Computed values

We ran r²SCAN on Y3RuIn3Si2 (P-62m) and found that its E_above_hull is 99 meV per atom, its E_coh per atom is 4.58 eV per atom, its total DOS at the Fermi energy is 0.32 per eV per atom, its bare Sommerfeld coefficient is 6.84 mJ/(mol K²) and its ρ is 6.53 g/cm³.

When Y2CuGa2 (P4/mbm) is calculated with r²SCAN, the E_above_hull is 126 meV per atom, the E_coh per atom is 4.09 eV per atom, the total DOS at the Fermi energy is 0.62 per eV per atom, the bare Sommerfeld coefficient is 7.30 mJ/(mol K²) and the ρ is 6.06 g/cm³.

When Ti2Ni2Cu3 (C2/m) is calculated with r²SCAN, the E_above_hull is 35 meV per atom, the E_coh per atom is 4.57 eV per atom, the total DOS at the Fermi energy is 0.44 per eV per atom, the bare Sommerfeld coefficient is 7.35 mJ/(mol K²) and the ρ is 7.73 g/cm³.

When NbW2Mo (F-43m) is calculated with r²SCAN, the E_above_hull is 2 meV per atom, the E_coh per atom is 7.08 eV per atom, the total DOS at the Fermi energy is 0.45 per eV per atom, the bare Sommerfeld coefficient is 4.24 mJ/(mol K²), the ρ is 14.22 g/cm³ and the SOC-corrected formation energy is -0.074 eV per atom.

We ran r²SCAN on ScVB3 (Cmcm) and found that its E_above_hull is 102 meV per atom, its E_coh per atom is 6.26 eV per atom, its total DOS at the Fermi energy is 0.38 per eV per atom, its bare Sommerfeld coefficient is 4.45 mJ/(mol K²) and its ρ is 4.46 g/cm³.

When Ti2Mo2Ni (I4/mmm) is calculated with r²SCAN, the E_above_hull is 0.0 meV per atom, the E_coh per atom is 5.32 eV per atom, the total DOS at the Fermi energy is 0.51 per eV per atom, the bare Sommerfeld coefficient is 6.00 mJ/(mol K²) and the ρ is 7.78 g/cm³.

When Y5Sc (Amm2) is calculated with r²SCAN, the E_above_hull is 25 meV per atom, the E_coh per atom is 4.08 eV per atom, the total DOS at the Fermi energy is 0.89 per eV per atom, the bare Sommerfeld coefficient is 12.60 mJ/(mol K²) and the ρ is 4.20 g/cm³.

When Sc5CoAg2 (Pbam) is calculated with r²SCAN, the E_above_hull is 47 meV per atom, the E_coh per atom is 4.01 eV per atom, the total DOS at the Fermi energy is 0.80 per eV per atom, the bare Sommerfeld coefficient is 15.12 mJ/(mol K²) and the ρ is 5.18 g/cm³.

When SmCoGa4 (Cmcm) is calculated with r²SCAN, the E_above_hull is 12 meV per atom, the total DOS at the Fermi energy is 0.32 per eV per atom, the bare Sommerfeld coefficient is 4.56 mJ/(mol K²) and the ρ is 7.89 g/cm³.

We ran r²SCAN on Ca3Y3Sn4 (Amm2) and found that its E_above_hull is 92 meV per atom, its E_coh per atom is 3.91 eV per atom, its total DOS at the Fermi energy is 0.51 per eV per atom, its bare Sommerfeld coefficient is 12.1 mJ/(mol K²), its ρ is 4.84 g/cm³ and its SOC-corrected formation energy is -0.744 eV per atom.

When Ca3MgAu4 (P4/mmm) is calculated with r²SCAN, the E_above_hull is 37 meV per atom, the E_coh per atom is 3.46 eV per atom, the total DOS at the Fermi energy is 0.56 per eV per atom, the bare Sommerfeld coefficient is 10.64 mJ/(mol K²), the ρ is 8.80 g/cm³ and the SOC-corrected formation energy is -0.762 eV per atom.

We ran r²SCAN on CoNiCu (P3m1) and found that its E_above_hull is 83 meV per atom, its E_coh per atom is 4.36 eV per atom, its total DOS at the Fermi energy is 0.69 per eV per atom, its bare Sommerfeld coefficient is 4.89 mJ/(mol K²) and its ρ is 9.15 g/cm³.

When RhPd2Pt (P4/mmm) is calculated with r²SCAN, the E_above_hull is 60 meV per atom, the E_coh per atom is 4.80 eV per atom, the total DOS at the Fermi energy is 1.30 per eV per atom, the bare Sommerfeld coefficient is 12.24 mJ/(mol K²), the ρ is 14.31 g/cm³ and the SOC-corrected formation energy is 0.031 eV per atom.

We ran r²SCAN on U5Ge4 (P63/mcm) and found that its E_above_hull is 0.0 meV per atom, its E_coh per atom is 5.14 eV per atom, its total DOS at the Fermi energy is 0.85 per eV per atom, its bare Sommerfeld coefficient is 18.00 mJ/(mol K²), its ρ is 11.81 g/cm³ and its SOC-corrected formation energy is -0.386 eV per atom.

We ran r²SCAN on DyZnTl (P63/mmc) (remark: 4f levels left out) and found that its E_above_hull is 57 meV per atom, its total DOS at the Fermi energy is 0.46 per eV per atom, its bare Sommerfeld coefficient is 3.27 mJ/(mol K²), its ρ is 10.56 g/cm³ and its SOC-corrected formation energy is -0.428 eV per atom.

We ran r²SCAN on Na2TiV2S6 (C2/m) and found that its E_above_hull is 0.0 meV per atom, its E_coh per atom is 4.48 eV per atom, its total DOS at the Fermi energy is 0.16 per eV per atom, its bare Sommerfeld coefficient is 4.2 mJ/(mol K²) and its ρ is 3.04 g/cm³.